DFT results

[r2SCAN+rVV10] B18Na3Ti8 in P-6m2, hexagonal: density = 3.70 g/cm³, cohesive energy = 6.29 eV/atom, states at Fermi level = 0.16 per eV per atom
[r²SCAN] BePt4S5 in I-4m2, tetragonal: density = 8.85 g/cm³, energy above competing phases = 16 meV/atom, cohesive energy = 4.79 eV/atom
[r2SCAN+rVV10] Ga0.61In0.15Zn0.13Si0.11O1.49 glass (remark: a learned potential made the glass): density = 5.14 g/cm³
[r2SCAN+rVV10] rhenium ditelluride in P-1, triclinic: density = 9.40 g/cm³, energy above competing phases = 60 meV/atom, cohesive energy = 4.44 eV/atom [experimental value: ReTe2 (orthorhombic, Pbca): density = 9.712 g/cm³ (calculated from lattice constants)]
[r²SCAN] Bi3HfLa3PbPt4 in P-43m, cubic: density = 11.52 g/cm³, energy above competing phases = 76 meV/atom, cohesive energy = 5.25 eV/atom, states at Fermi level = 0.02 per eV per atom
[r2SCAN+rVV10] Co2Te3V in P2_1/m, monoclinic: density = 6.77 g/cm³
[r2SCAN+rVV10] As2K2S6Sn in P-3, trigonal: density = 3.23 g/cm³, energy above competing phases = -30 meV/atom, cohesive energy = 3.45 eV/atom [experimental value: As2K2S6Sn (phase not stated): density = 3.18 g/cm³ (calculated from X-ray cell)]
[r2SCAN+rVV10] SiZrAlOxNy glass (Si:Zr:Al = 66:22:12, O:N = 34:66) (remark: a learned potential made the glass): density = 3.57 g/cm³
[r²SCAN] CoNiSi2 in Pmn2_1, orthorhombic, superlattice period 2 + 2: density = 6.188 g/cm³, mean distance to the nearest neighbour = 2.259 Å, lattice constant a = 3.075 Å, lattice constant b = 10.46 Å, lattice constant c = 5.800 Å, mean distance from Ni to its 10 nearest neighbours = 2.488 Å
[r2SCAN+rVV10] cubic spinel cadmium indate: density = 6.99 g/cm³, energy above competing phases = -7 meV/atom, cohesive energy = 4.32 eV/atom [experimental value: density = 6.92 g/cm³ (spinel, powder)]
[r2SCAN+rVV10] stannite-type Cu2HgSnTe4: density = 6.67 g/cm³, energy above competing phases = 2 meV/atom, cohesive energy = 2.95 eV/atom [experimental value: density = 6.66 g/cm³ (tetragonal, directly measured density)]
[r²SCAN] CdSnSb2 in Amm2: density = 5.595 g/cm³, mean distance to the nearest neighbour = 2.805 Å, lattice constant a = 9.319 Å, lattice constant b = 9.225 Å, lattice constant c = 13.11 Å
[r²SCAN] Cs5Au6 in P4/mmm: density = 7.84 g/cm³, energy above competing phases = 51 meV/atom, cohesive energy = 2.48 eV/atom, states at Fermi level = 0.09 per eV per atom
[r2SCAN+rVV10] F4Ga2Te in P4/nmm, tetragonal: density = 4.53 g/cm³, energy above competing phases = 342 meV/atom, cohesive energy = 3.72 eV/atom
[r2SCAN+rVV10] amorphous As16Se48S26Te10 (remark: a learned potential made the glass): density = 3.96 g/cm³
[r²SCAN] FePd6Rh in Fm-3m, cubic: density = 11.35 g/cm³, energy above competing phases = 64 meV/atom, cohesive energy = 4.38 eV/atom, states at Fermi level = 0.90 per eV per atom
[r²SCAN] Pd5TlSe in P4/mmm: density = 11.38 g/cm³, energy above competing phases = 3 meV/atom, states at Fermi level = 0.45 per eV per atom
[r²SCAN] rhombohedral barium bismuthate: density = 7.90 g/cm³, cohesive energy = 4.56 eV/atom [experimental value: BaBiO3 (orthorhombic): density = 7.88 g/cm³]
[r²SCAN] Ag3Mg3Sc4 in P4mm, tetragonal: density = 4.58 g/cm³, energy above competing phases = 8 meV/atom, cohesive energy = 3.15 eV/atom, states at Fermi level = 0.62 per eV per atom
[r2SCAN+rVV10] Ge0.45Sb0.25Te0.3 glass (remark: a learned potential made the glass): density = 5.596 g/cm³, Young's modulus = 35.048 GPa, mean coordination = 3.223, mean bond length = 2.672 Å, formation energy = 0.104 eV/atom
[r2SCAN+rVV10] As3NaO12Si2 in R-3, rhombohedral: density = 4.01 g/cm³, energy above competing phases = 42 meV/atom, cohesive energy = 4.95 eV/atom
[r2SCAN+rVV10] Cd4S5Zn in R3m, rhombohedral: density = 4.70 g/cm³, energy above competing phases = 24 meV/atom, cohesive energy = 3.04 eV/atom
[r2SCAN+rVV10] Sn0.62Ga0.2Hf0.1Si0.08O1.9 glass (remark: a learned potential made the glass): density = 6.299 g/cm³, Young's modulus = 113.618 GPa, mean coordination of the cations = 5.556, mean bond length = 2.018 Å, formation energy = -2.066 eV/atom
[r²SCAN] Lu2MnSn2 in P4/mbm, tetragonal: density = 8.96 g/cm³, energy above competing phases = 59 meV/atom, cohesive energy = 4.19 eV/atom, states at Fermi level = 0.42 per eV per atom
[r²SCAN] Ca4N3Zr in P2_1/m, monoclinic: density = 3.12 g/cm³, energy above competing phases = 48 meV/atom, cohesive energy = 4.72 eV/atom
[r²SCAN] Ir2S2Sc7 in Imm2, orthorhombic: density = 5.95 g/cm³, energy above competing phases = 34 meV/atom, cohesive energy = 5.63 eV/atom, states at Fermi level = 0.51 per eV per atom
[GGA-PBEsol] CuIn3Nd in I4mm, tetragonal: density = 7.973 g/cm³, mean distance to the nearest neighbour = 2.703 Å, lattice constant a = 4.481 Å, lattice constant c = 11.46 Å, mean distance from the In site to its first shell of neighbours = 2.946 Å
[r2SCAN+U] GaO6Ti3 in Pna2_1, orthorhombic: density = 4.63 g/cm³, energy above competing phases = 59 meV/atom
[r²SCAN] Ir2Sn2Zn in P-3m1, trigonal: density = 12.62 g/cm³, mean distance to the nearest neighbour = 2.683 Å, lattice constant a = 4.361 Å, lattice constant c = 5.490 Å, mean distance from the Zn site to its 6 nearest neighbours = 2.680 Å
[r²SCAN] cubic diamond (carbon): density = 3.54 g/cm³, energy above competing phases = 113 meV/atom, cohesive energy = 7.50 eV/atom [experimental value: density = 3.53 g/cm³ (diamond, 298 K), cohesive energy = 713 kJ/mol (diamond, enthalpy of atomization)]
[r²SCAN] C6Ca3Li2Mg4P5 in R3m, rhombohedral: density = 2.22 g/cm³, energy above competing phases = 27 meV/atom, cohesive energy = 4.68 eV/atom, states at Fermi level = 0.10 per eV per atom
[r2SCAN+rVV10] BaBiIn2 in Cmcm, orthorhombic (remark: elastically unstable): density = 7.06 g/cm³